At the r²SCAN level, Dy4O5S (space group P2/m) shows a unit-cell volume (Z = 2) of 314.2 Å³ and a volume per atom of 15.71 Å³.
At the r2SCAN+rVV10 level, SnMg2SiP4 (space group P1) shows a unit cell volume of 546.2 Å³ and a number of formula units Z of 3.
At the r²SCAN level, CrRu3 (space group P63/mmc) shows a unit cell volume (8 atoms) of 104.4 Å³.
According to r²SCAN, CuTePSe (space group R3m) has a volume of the conventional unit cell (hexagonal axes) of 290.7 Å³ and a number of formula units Z of 3.
According to OFR2, magnesium copper silver iodide (MgCuAgI4) (space group I-4) has a cell volume V of 467.8 Å³ and a number of atoms in the cell of 14.
According to r²SCAN, ilmenite-type manganese metastannate (space group R-3) (remark: not the ground state) has a cell volume V (hexagonal axes) of 360.9 Å³, a number of formula units Z of 6 and a volume per atom of 12.03 Å³.
At the BLYP level, TaNb3O10 (space group Pm) shows a unit cell volume of 253.0 Å³ and a number of formula units Z of 1.
According to r2SCAN+D3(BJ)-ATM, barium zirconium titanium oxide (Ba2ZrTiO6) (space group P4/mmm) has a unit cell volume (10 atoms) of 137.0 Å³.
At the LDA level, rhombohedral dibismuth triselenide (space group R-3m) shows a volume of the conventional unit cell (hexagonal axes) of 408.7 Å³ and a number of formula units Z of 3.
According to PET-OMat-S (machine-learned potential), TaNbPdNi intermetallic (space group P4mm) has a unit cell volume (Z = 1) of 62.91 Å³ and a volume per atom of 15.73 Å³.
According to r²SCAN, TaCuAl intermetallic (space group Amm2) has a unit cell volume (24 atoms) of 344.4 Å³ and a volume per atom of 14.35 Å³.
According to r2SCAN+U, pyrophanite (manganese metatitanate) has a unit cell volume (hexagonal axes) of 327.3 Å³, a number of formula units Z of 6 and a volume per atom of 10.91 Å³.
At the PET-MAD-S 1.6+D3(BJ) (machine-learned potential) level, SiSe2 (space group Ibam) shows a cell volume V of 336.9 Å³, a number of atoms in the cell of 12 and a volume per atom of 28.08 Å³.
At the r2SCAN+U+rVV10 level, gallium molybdenum oxide (Ga2MoO6) (space group P4_2/mnm) shows a volume of the unit cell (18 atoms) of 184.3 Å³.
At the r2SCAN+U level, yttrium magnesium chromium oxide (Y4MgCr3O12) (space group P-1) shows a volume of the conventional unit cell of 219.4 Å³, a number of formula units Z of 1 and a volume per atom of 10.97 Å³.
According to PBEsol, yttrium scandium aluminum nitride (Y6ScAlN8) (space group R-3m) has a volume of the conventional unit cell (hexagonal axes, 48 atoms) of 631.7 Å³.
At the r²SCAN level, magnesium platinum fluoride (MgPtF6) (space group R-3) shows a unit cell volume (hexagonal axes) of 294.0 Å³ and a number of atoms in the cell of 24.
At the MEAM (force field) level, MnCo3 intermetallic (space group I4/mmm) shows a volume of the conventional unit cell of 178.7 Å³, a number of formula units Z of 4 and a volume per atom of 11.17 Å³.
According to SevenNet-l3i5 (machine-learned potential), Fe2Co4AlIn intermetallic (space group P4/nmm) has a conventional cell volume (16 atoms) of 199.6 Å³.
According to HSE06, Sr3Pt (space group P6322) has a volume of the unit cell (8 atoms) of 342.9 Å³.
According to r2SCAN+U, barium cobalt oxide (Ba2CoO4) (space group Pnma) has a unit cell volume (28 atoms) of 470.7 Å³.
According to HSE06+D3, D03 GaFe3 has a cell volume V of 198.2 Å³ and a number of atoms in the cell of 16.
According to vdW-DF2, Hf3Te2 (space group I4/mmm) has a cell volume V of 279.6 Å³ and a number of atoms in the cell of 10.
According to HSE06, radium lanthanum tantalum oxide (Ra2LaTaO6) (space group C2/m) has a unit cell volume (20 atoms) of 332.6 Å³.
At the PBE level, HoTb2FeSn2 (space group Pnma) shows a volume of the conventional unit cell of 616.3 Å³, a number of formula units Z of 4 and a volume per atom of 25.68 Å³.
At the MACE-MPA-0 (machine-learned potential) level, gold manganese iron oxide (AuMn2FeO4) (space group Pmmm) shows a unit cell volume of 96.25 Å³ and a number of formula units Z of 1.
At the PBEsol level, alpha-elemental tin (space group Fd-3m) shows a conventional cell volume of 279.8 Å³ and a number of atoms in the cell of 8.
According to r2SCAN+rVV10, molybdenum technetium bromide (MoTcBr7) (space group R-3m) has a unit cell volume (hexagonal axes, Z = 6) of 1703 Å³.
At the MACE-MPA-0+D3(BJ) (machine-learned potential) level, B6P5N (space group P31m) shows a conventional cell volume (Z = 1) of 130.1 Å³ and a volume per atom of 10.84 Å³.
At the PBEsol level, NbPt3Zn2 intermetallic (space group P4/mmm) shows a cell volume of 87.68 Å³ and a number of atoms in the cell of 6.
According to HSE06, CuRhSnS4 (space group Imma) has a cell volume V (28 atoms) of 523.6 Å³.
According to PET-OMAD-S (machine-learned potential), PbTlGeO3F (space group P-6m2) has a conventional cell volume (7 atoms) of 136.5 Å³ and a volume per atom of 19.50 Å³.